Calculated properties

Compound, Space group, Functional, Result
Cs2KGdF6, I4/m, DFT-r2SCAN, Cs 5p PDOS per atom integrated over occupied states 5.9; VBM-referenced center of mass of the occupied Cs 5p partial DOS -5.34 eV; K 3p PDOS per atom integrated over occupied states 6.0; VBM-referenced center of mass of the occupied K 3p partial DOS -9.69 eV; Gd 5d PDOS per atom integrated over occupied states 1.0; VBM-referenced center of mass of the occupied Gd 5d partial DOS -1.96 eV
Sc3CSF, P2_1/m, DFT-r2SCAN, F 2p PDOS per atom integrated over occupied states 5.6; occupied F 2p band center relative to the Fermi level -8.49 eV
lanthanum platinum tin germanide (La2Pt4SnGe3), P-4m2, DFT-r2SCAN, La 5d PDOS per atom integrated over occupied states 2.1; occupied La 5d band center relative to the Fermi level -2.77 eV; La 4f PDOS per atom integrated over occupied states 0.2; occupied La 4f band center relative to the Fermi level -2.19 eV; Pt 5d PDOS per atom integrated over occupied states 9.0; occupied Pt 5d band center relative to the Fermi level -3.78 eV
yttrium indium silicide (Y5In2Si2), Cmce, DFT-r2SCAN, Si 3p PDOS per atom integrated over occupied states 3.1; occupied Si 3p band center relative to the Fermi level -2.37 eV
Mg5Zn12Al2, C2/m, DFT-r2SCAN, Zn 3d PDOS per atom integrated over occupied states 10; occupied Zn 3d band center relative to the Fermi level -7.85 eV; Al 3p PDOS per atom integrated over occupied states 3.2; occupied Al 3p band center relative to the Fermi level -3.78 eV
Y5Fe2Ag, I4/mcm, DFT-r2SCAN, Y 4d PDOS per atom integrated over occupied states 2.1; occupied Y 4d band center relative to the Fermi level -1.42 eV; Fe 3d PDOS per atom integrated over occupied states 6.8; occupied Fe 3d band center relative to the Fermi level -2.30 eV; Ag 4d PDOS per atom integrated over occupied states 9.7; occupied Ag 4d band center relative to the Fermi level -5.17 eV
C12H32CaO19, C2, r²SCAN+rVV10, H 1s PDOS per atom integrated over occupied states 0.5; VBM-referenced center of mass of the occupied H 1s partial DOS -5.81 eV; C 2p PDOS per atom integrated over occupied states 2.5; VBM-referenced center of mass of the occupied C 2p partial DOS -5.18 eV; O 2p PDOS per atom integrated over occupied states 4.8; VBM-referenced center of mass of the occupied O 2p partial DOS -3.52 eV
Bi2Sn2Te2S3, P-3m1, r²SCAN+rVV10, Bi 6s PDOS per atom integrated over occupied states 2.0; VBM-referenced center of mass of the occupied Bi 6s partial DOS -10.97 eV; Bi 6p PDOS per atom integrated over occupied states 2.5; Sn 5s PDOS per atom integrated over occupied states 1.9; VBM-referenced center of mass of the occupied Sn 5s partial DOS -5.85 eV; Sn 5p PDOS per atom integrated over occupied states 1.6